formula; space group; system; theory; remark; result
TiRhAl2; #139; at 4.5 gigapascals; HSE06; -; total magnetic moment per atom 0.31 μB/atom
LaBi2O4I; #123; -; r²SCAN; -; "EFG Vzz (La) -10.4 ×10²¹ V/m²; ηQ(La) 0.00; size of the La NMR quadrupolar coupling CQ 51.9 MHz; highest nuclear quadrupole resonance frequency of lanthanum 11.1 MHz; EFG Vzz (Bi) -15.8 ×10²¹ V/m²; ηQ(Bi) 0.00"
CIn4Cl6O; #160; -; HSE06+D3; -; "mass per unit volume 3.087 g/cm³; nearest-neighbor distance averaged over all atoms 2.177 angstrom; cell parameter a 13.31 angstrom; cell length c 7.364 angstrom; mean first-shell distance ⟨R⟩ for the In site 2.506 angstrom"
olivine-type Mg2GeSe4; -; -; GGA-PBEsol; -; formation energy from the elements -0.83 eV atom⁻¹
Sc2MgGaC; P4/mmm; -; r²SCAN; -; "reflectance trough wavelength 520 nm; reflectance at the dip 38 %"
LaAu5; #216; -; r²SCAN; -; "rigidity modulus 18.2 GPa; Young's modulus E 51.9 GPa; Poisson ratio 0.43; mass per unit volume 15.3 g/cm³; bulk modulus B 121 GPa; universal anisotropy factor AU 0.06"
Zr2NbZn; #123; -; r²SCAN; -; "Fermi-level DOS projected onto Zr 4d orbitals (per eV per Zr atom) 1.10; Fermi-level DOS projected onto Nb 4d orbitals (per eV per Nb atom) 1.23; Fermi-level DOS projected onto Zn 3d orbitals (per eV per Zn atom) 0.020"
ReTe2; #2; -; r2SCAN + SOC; The undoped crystal's own electrons and holes change the coefficient by 10 μV/K or more up to 10¹⁹ per cm³ at 600 K and up to 10²⁰ at 900 K, and the second set's often at heavier doping and lower temperature too. Those values hang on the gap, and on giving electrons and holes the same relaxation time. r2SCAN usually makes a gap too narrow. HSE06 gives these bands a gap of 0.81 eV; "number density of carriers of each sign without doping at 300 K 4.2e+15 cm⁻³; number density of carriers of each sign without doping at 600 K 1.7e+18 cm⁻³; number density of carriers of each sign without doping at 900 K 1.7e+19 cm⁻³"